r2SCAN predicts that SnSi4C5 in I-4m2 has a formation energy of -0.07 eV per atom. r2SCAN gives Li<sub>4</sub>Au<sub>2</sub>CdGe in No. 115 a calculated band gap of 0.00 eV. r2SCAN+U+rVV10 predicts that HgInVI<sub>6</sub> in No. 149 has a formation energy of -0.49 eV per atom. r2SCAN+rVV10 predicts that CsRbAuSb in P21/m (at 300 K) has a lattice thermal conductivity within one 100 nm grain (a) of 0.40 W/(m K), a lattice thermal conductivity within one 100 nm grain (b) of 0.35 W/(m K) and a lattice thermal conductivity within one 100 nm grain (c) of 0.42 W/(m K).